| compound | symmetry | case | functional | remark | result |
|---|---|---|---|---|---|
| orthorhombic Sc$_{4}$O$_{4}$Se$_{3}$ | #38 | conduction electrons | HSE06 with spin–orbit coupling | - | Seebeck coefficient S at T = 900 K and doping concentration 1e+18 cm⁻³ -626 uV/K; Seebeck coefficient S at T = 900 K and doping concentration 1e+19 cm⁻³ -429 uV/K; Seebeck coefficient S at T = 900 K and doping concentration 1e+20 cm⁻³ -232 uV/K; Seebeck coefficient S at T = 900 K and doping concentration 1e+21 cm⁻³ -62 uV/K |
| spinel Sc$_{2}$MgTe$_{4}$ | - | - | r²SCAN and r²SCAN+rVV10 | - | static dielectric constant κ 15.3 |
| tetragonal Ag$_{5}$PO$_{4}$Se | #129 | - | r²SCAN shifted to the HSE06 gap | - | calculated onset energy in excess of the band gap E$_{g}$ 0.37 eV; photon energy hν at the 10 per micron onset of direct absorption 2.77 eV; direct contribution to the absorption coefficient at 589 nm 4.1 per μm; ideal solar cell efficiency η (thickness L = 0.5 μm, direct absorption) 20.5 % |
| tetragonal FeMnV | #129 | - | MACE-MPA-0 (machine-learned potential) | - | G$_{VRH}$ 85.27 GPa; E$_{VRH}$ 221.8 GPa; single-crystal elastic constant C11 290.1 GPa; single-crystal elastic constant C12 131.5 GPa; single-crystal elastic constant C13 130.5 GPa; single-crystal elastic constant C33 300.8 GPa |
| zirconium disulfide/tin selenide vdW heterojunction | - | - | HSE06 with r²SCAN's spin-orbit shift | unreliable, as it has next to no gap | calculated bandgap of SnSe 1.510 eV; calculated bandgap of ZrS$_{2}$ 1.981 eV |
| tetragonal ordered Cd$_{0.5}$Hg$_{0.5}$Se | #123 | - | PBEsol | - | volume per atom 22.7 Å³ per atom |
| triclinic VPb$_{2}$O$_{2}$F$_{5}$ | #2 | - | r2SCAN | - | occupation n_6s per Pb atom 1.9; centroid of the occupied Pb 6s PDOS (E$_{VBM}$ = 0) -4.69 eV; occupation n_6p per Pb atom 0.7; centroid of the occupied Pb 6p PDOS (E$_{VBM}$ = 0) -3.62 eV; occupation n_3d per V atom 2.8; centroid of the occupied V 3d PDOS (E$_{VBM}$ = 0) -3.59 eV |
| monoclinic RuH$_{2}$Cl$_{6}$ | #15 | - | r²SCAN+rVV10 shifted to the HSE06 gap | - | n (λ = 589 nm, E nearly ⊥ ab) 0.96; refractive index at 589 nm for light polarized at 16° to b 1.97; refractive index at 589 nm for light polarized at 16° to a 2.14 |
| CH4N5Cl | Cc | - | r²SCAN+rVV10 | - | modulus of rigidity (G) 6.0 GPa; elastic modulus (E) 16.0 GPa; ν 0.33; crystal density 1.61 g/cm3; incompressibility K 13.3 GPa; universal elastic anisotropy (A$_{U}$) 2.1 |
| W3Mo | P4/mmm | - | r2SCAN | - | elastic stiffness constant C$_{11}$ 503 GPa; elastic stiffness constant C$_{12}$ 226 GPa; elastic stiffness constant C$_{13}$ 196 GPa; elastic stiffness constant C$_{33}$ 536 GPa; elastic stiffness constant C$_{44}$ 138 GPa; elastic stiffness constant C$_{66}$ 171 GPa |
| orthorhombic AgNa$_{2}$As | #63 | valence-band holes | r²SCAN with spin–orbit coupling | The undoped crystal's own electrons and holes change the coefficient by 10 μV/K or more up to 10¹⁸ per cm³ at 900 K, and the second set's often at heavier doping and lower temperature too. Those values hang on the gap, and on giving electrons and holes the same relaxation time. r2SCAN usually makes a gap too narrow. HSE06 gives these bands a gap of 1.22 eV | max. power factor/τ (T = 300 K) 16 ×10¹⁰ W/(m K² s); max. power factor/τ (T = 600 K) 34 ×10¹⁰ W/(m K² s); max. power factor/τ (T = 900 K) 55 ×10¹⁰ W/(m K² s) |
| orthorhombic OsGd$_{3}$O$_{7}$ | #38 | - | r2SCAN | - | Gd root mean square displacement (1D RMSD) at 0 K 0.033 Å; Os root mean square displacement (1D RMSD) at 0 K 0.026 Å; O root mean square displacement (1D RMSD) at 0 K 0.059 Å |